When RuOs3Si4 (Im-3m) is calculated with PET-OMAD-S (machine-learned potential), the bulk modulus is 276 GPa.
When Mn2OCl2 (F222) is calculated with DFT-r2SCAN, the spin polarisation of a current along its best direction is 0.0 %, the largest altermagnetic splitting is 0.00 eV, the mean altermagnetic splitting is 0.000 eV and the lead of the best altermagnetic order over the best other is -10.6 meV per magnetic atom.
We ran r²SCAN+rVV10 on NaCu2VSe4 (P2) (no spin) and found that its volume is 24 Å³/atom.
We ran DFT-PBEsol on Li2O (Fm-3m) and found that its lowest optical phonon at the zone centre (negative if imaginary) is 450.6 cm⁻¹, its mean lattice thermal conductivity at 300 K is 21.29 W/(m K) and its mean lattice thermal conductivity at 300 K with a single isotope of each element is 22.01 W/(m K).
We ran MS2 on TaHfWC3 (I4mm) (on the lattice of TaNbWC3) and found that its density of states within about 0.2 eV of the Fermi level is 0.308 states/eV per atom.
We ran r²SCAN+U on FeSbF6 (R-3) and found that its net magnetic moment is 0.0 μB/atom.
We ran DFT-r2SCAN on BaAc2O4 (I-42d) and found that its volume is 18 Å³/atom.
When MgGa2GeN4 (I-4) is calculated with DFT-PBEsol, the mean electron effective mass is 0.19 m_e.
When B2 cobalt aluminide (+2.25% biaxial strain in the (111) plane) is calculated with DFT (LDA), the density of states within about 0.2 eV of the Fermi level is 0.466 states/eV per atom, the mean Fermi velocity is 3.092 10⁵ m/s, the energy relative to the unstrained cell is 15.54 meV/atom and the mean in-plane stress, positive in tension is 9.812 GPa.
We ran DFT-r2SCAN on ReOs3B4 (P-6m2) and found that its density is 16.03 g/cm³, its cohesive energy is 7.37 eV/atom and its states at Fermi level is 0.257 per eV per atom.
We ran DFT-PBE on PtGeSe (Pca21) and found that its density is 10.09 g/cm³, its energy above competing phases is -154 meV/atom and its cohesive energy is 4.52 eV/atom. Experimentally, it has a density of 10.52 g/cm³ (orthorhombic, X-ray density).
When KGdIrH6 (F-43m) is calculated with DFT-r2SCAN, the formation energy is -0.5 eV/atom.
We ran PBE+D3(BJ) on a freestanding sheet of ordered Zr0.5Ti0.5Se2 (P2/m) (1 layer) and found that its cleavage energy is 0.5 J/m2.
We ran DFT-PBE on TaWC2 (P-6m2) and found that its density of states within about 0.2 eV of the Fermi level is 0.413 states/eV per atom.
When CaSnN2 (R-3m) is calculated with DFT-r2SCAN, the density is 5.94 g/cm³, the energy above competing phases is -85 meV/atom and the cohesive energy is 4.33 eV/atom.
We ran DFT-PBE on Ti2FeP2 (I-42d) and found that its density is 4.81 g/cm³, its energy above competing phases is 201 meV/atom, its cohesive energy is 5.42 eV/atom and its states at Fermi level is 0.28 per eV per atom.
We ran r²SCAN+U, at 0 K, by one route on ZnFe2GeO6 (R3) and found that its spontaneous polarisation is 106.8 μC/cm².
We ran HSE06+D3 on RbAuCO3 (Cmmm) and found that its net magnetic moment is 0.0 μB/atom.
When LiCr2O4 (Pmc21) is calculated with r²SCAN+U fit to orders, mean field, the mean-field Curie temperature by the fit to orders is 695 K.
When B3NP2 (Imm2) is calculated with DFT-PBE, the mean electron effective mass is 0.38 m_e.
We ran DFT (LDA) on K2HI (P4/mmm) and found that its calculated band gap is 2.9 eV.
We ran DFT-r2SCAN on Ca2ReH7 (Imm2) and found that its formation energy is -0.5 eV/atom.
When Zr2RuC (P63/mmc) is calculated with DFT-r2SCAN, the elastic constant C33 is 336.7 GPa, the elastic constant C44 is 59.80 GPa, the Poisson's ratio (Hill average) is 0.308, the longitudinal speed of sound in a polycrystal is 6.083 km/s, the transverse speed of sound in a polycrystal is 3.205 km/s and the elastic Debye temperature is 426.9 K.
When Ba2CaHg (P4/mmm) is calculated with DFT-r2SCAN, the volume is 45 Å³/atom.
When CsKNi3As3 (Amm2) is calculated with r²SCAN+rVV10, the volume is 23 Å³/atom.
When LiTcO3 (R3c) is calculated with DFT-PBEsol, the volume is 10 Å³/atom.
We ran DFT-r2SCAN on Ca4Ge3Si2O14 (P321) (remark: without LO-TO splitting) and found that its highest zone-center phonon frequency is 1016 cm-1.
We ran DFT-r2SCAN on CaV2N2 (R-3m) and found that its density is 4.81 g/cm³, its energy above competing phases is 211 meV/atom, its cohesive energy is 5.21 eV/atom and its states at Fermi level is 0.25 per eV per atom.
We ran DFT-r2SCAN on Li3SiBO5 (P1) and found that its density is 2.67 g/cm³, its energy above competing phases is 62 meV/atom and its cohesive energy is 5.58 eV/atom.
When KNaGa2H6 (P-31c) is calculated with DFT-r2SCAN, the net magnetic moment is 0.0 μB/atom.
We ran DFT-PBEsol on MgSiH6 (R-3) and found that its density is 1.48 g/cm³.
We ran MACE-MPA-0 (machine-learned potential) on nickel monosilicide (Fm-3m) and found that its formation energy is 0.0 eV/atom. When NiSi (Pnma) is measured, the formation enthalpy is -20.6 kcal/mol (298 K).